Within r2SCAN+SOC, electrons in ScHCl (space group R-3m) (remark: The undoped crystal's own electrons and holes change the coefficient by 10 μV/K or more up to 10²¹ per cm³ at 300 K, up to 10²¹ at 600 K and up to 10²¹ at 900 K, and the second set's often at heavier doping and lower temperature too. Those values hang on the overlap, and on giving electrons and holes the same relaxation time. r2SCAN can close a real gap. HSE06 gives these bands no gap) is found to have a Seebeck coefficient S at T = 600 K and doping concentration 1e+18 cm⁻³ of -39 μV/K, a Seebeck coefficient S at T = 600 K and doping concentration 1e+19 cm⁻³ of -39 μV/K, a Seebeck coefficient S at T = 600 K and doping concentration 1e+20 cm⁻³ of -41 μV/K and a Seebeck coefficient S at T = 600 K and doping concentration 1e+21 cm⁻³ of -48 μV/K.

Within hybrid DFT (HSE06), electrons in SmCuO2 (space group R-3m) is found to have a Seebeck coefficient S at T = 600 K and doping concentration 1e+18 cm⁻³ of -635 μV/K, a Seebeck coefficient S at T = 600 K and doping concentration 1e+19 cm⁻³ of -437 μV/K, a Seebeck coefficient S at T = 600 K and doping concentration 1e+20 cm⁻³ of -244 μV/K and a Seebeck coefficient S at T = 600 K and doping concentration 1e+21 cm⁻³ of -88 μV/K.

Within r2SCAN+SOC, conduction-band electrons in laurite (ruthenium disulfide) (remark: The undoped crystal's own electrons and holes change the coefficient by 10 μV/K or more up to 10¹⁸ per cm³ at 900 K, and the second set's often at heavier doping and lower temperature too. Those values hang on the gap, and on giving electrons and holes the same relaxation time. r2SCAN usually makes a gap too narrow. HSE06 gives these bands a gap of 1.72 eV) is found to have a Seebeck coefficient S at T = 600 K and doping concentration 1e+18 cm⁻³ of -457 μV/K, a Seebeck coefficient S at T = 600 K and doping concentration 1e+19 cm⁻³ of -264 μV/K and a Seebeck coefficient S at T = 600 K and doping concentration 1e+20 cm⁻³ of -100 μV/K.

Within r2SCAN+SOC, p-type conduction in HgMgS2 (space group P-4m2) is found to have a Seebeck coefficient S at T = 600 K and doping concentration 1e+18 cm⁻³ of 695 μV/K, a Seebeck coefficient S at T = 600 K and doping concentration 1e+19 cm⁻³ of 498 μV/K, a Seebeck coefficient S at T = 600 K and doping concentration 1e+20 cm⁻³ of 304 μV/K and a Seebeck coefficient S at T = 600 K and doping concentration 1e+21 cm⁻³ of 143 μV/K.

P-type conduction in Ba2CaS4Sn (space group P2/m) was studied in HSE06+SOC, where its Seebeck coefficient S at T = 600 K and doping concentration 1e+18 cm⁻³ equals 662 μV/K, its Seebeck coefficient S at T = 600 K and doping concentration 1e+19 cm⁻³ equals 465 μV/K, its Seebeck coefficient S at T = 600 K and doping concentration 1e+20 cm⁻³ equals 281 μV/K and its Seebeck coefficient S at T = 600 K and doping concentration 1e+21 cm⁻³ equals 127 μV/K.

Within r2SCAN+SOC, holes in BaBi2F8 (space group C2/m) is found to have a Seebeck coefficient S at T = 600 K and doping concentration 1e+18 cm⁻³ of 702 μV/K, a Seebeck coefficient S at T = 600 K and doping concentration 1e+19 cm⁻³ of 504 μV/K, a Seebeck coefficient S at T = 600 K and doping concentration 1e+20 cm⁻³ of 307 μV/K and a Seebeck coefficient S at T = 600 K and doping concentration 1e+21 cm⁻³ of 119 μV/K.

Conduction-band electrons in AlInO6Zn3 (space group R3m) was studied in r2SCAN+SOC, where its Seebeck coefficient S at T = 600 K and doping concentration 1e+18 cm⁻³ equals -420 μV/K, its Seebeck coefficient S at T = 600 K and doping concentration 1e+19 cm⁻³ equals -229 μV/K and its Seebeck coefficient S at T = 600 K and doping concentration 1e+20 cm⁻³ equals -78 μV/K.

P-type conduction in r-boron monosulfide (space group R-3m) was studied in r2SCAN+SOC, where its Seebeck coefficient S at T = 600 K and doping concentration 1e+18 cm⁻³ equals 566 μV/K, its Seebeck coefficient S at T = 600 K and doping concentration 1e+19 cm⁻³ equals 368 μV/K, its Seebeck coefficient S at T = 600 K and doping concentration 1e+20 cm⁻³ equals 180 μV/K and its Seebeck coefficient S at T = 600 K and doping concentration 1e+21 cm⁻³ equals 50 μV/K.

Within HSE06+SOC, p-type conduction in AgF10PXe2 (space group I4/mcm) is found to have a Seebeck coefficient S at T = 600 K and doping concentration 1e+18 cm⁻³ of 679 μV/K, a Seebeck coefficient S at T = 600 K and doping concentration 1e+19 cm⁻³ of 480 μV/K, a Seebeck coefficient S at T = 600 K and doping concentration 1e+20 cm⁻³ of 282 μV/K and a Seebeck coefficient S at T = 600 K and doping concentration 1e+21 cm⁻³ of 94 μV/K.

Electrons in ZnPo (space group F-43m) was studied in HSE06+SOC, where its Seebeck coefficient S at T = 600 K and doping concentration 1e+18 cm⁻³ equals -76 μV/K and its Seebeck coefficient S at T = 600 K and doping concentration 1e+19 cm⁻³ equals -71 μV/K.

Conduction-band electrons in ilmenite zinc metastannate was studied in HSE06+SOC, where its Seebeck coefficient S at T = 600 K and doping concentration 1e+18 cm⁻³ equals -401 μV/K, its Seebeck coefficient S at T = 600 K and doping concentration 1e+19 cm⁻³ equals -211 μV/K and its Seebeck coefficient S at T = 600 K and doping concentration 1e+20 cm⁻³ equals -68 μV/K.

Within r2SCAN+SOC, p-type conduction in Ba3Cu2Mg2Sb4 (space group P-3m1) (remark: The undoped crystal's own electrons and holes change the coefficient by 10 μV/K or more up to 10¹⁹ per cm³ at 600 K and up to 10¹⁹ at 900 K, and the second set's often at heavier doping and lower temperature too. Those values hang on the gap, and on giving electrons and holes the same relaxation time. r2SCAN usually makes a gap too narrow. HSE06 gives these bands a gap of 0.56 eV) is found to have a Seebeck coefficient S at T = 600 K and doping concentration 1e+18 cm⁻³ of 138 μV/K, a Seebeck coefficient S at T = 600 K and doping concentration 1e+19 cm⁻³ of 197 μV/K and a Seebeck coefficient S at T = 600 K and doping concentration 1e+20 cm⁻³ of 96 μV/K.

Electrons in Ag2GeO3 (space group P212121) was studied in HSE06+SOC, where its Seebeck coefficient S at T = 600 K and doping concentration 1e+18 cm⁻³ equals -464 μV/K, its Seebeck coefficient S at T = 600 K and doping concentration 1e+19 cm⁻³ equals -270 μV/K and its Seebeck coefficient S at T = 600 K and doping concentration 1e+20 cm⁻³ equals -103 μV/K.

Conduction-band electrons in Al4CdP4Se (space group R3m) was studied in HSE06+SOC, where its Seebeck coefficient S at T = 600 K and doping concentration 1e+18 cm⁻³ equals -563 μV/K, its Seebeck coefficient S at T = 600 K and doping concentration 1e+19 cm⁻³ equals -366 μV/K, its Seebeck coefficient S at T = 600 K and doping concentration 1e+20 cm⁻³ equals -179 μV/K and its Seebeck coefficient S at T = 600 K and doping concentration 1e+21 cm⁻³ equals -45 μV/K.

P-type conduction in Au3La3Sb4 (space group I-43d) was studied in HSE06+SOC, where its Seebeck coefficient S at T = 600 K and doping concentration 1e+18 cm⁻³ equals 652 μV/K, its Seebeck coefficient S at T = 600 K and doping concentration 1e+19 cm⁻³ equals 467 μV/K, its Seebeck coefficient S at T = 600 K and doping concentration 1e+20 cm⁻³ equals 273 μV/K and its Seebeck coefficient S at T = 600 K and doping concentration 1e+21 cm⁻³ equals 105 μV/K.

P-type conduction in GePtS3 (space group C2/m) was studied in r2SCAN+SOC, where its Seebeck coefficient S at T = 600 K and doping concentration 1e+18 cm⁻³ equals 613 μV/K, its Seebeck coefficient S at T = 600 K and doping concentration 1e+19 cm⁻³ equals 415 μV/K and its Seebeck coefficient S at T = 600 K and doping concentration 1e+20 cm⁻³ equals 224 μV/K.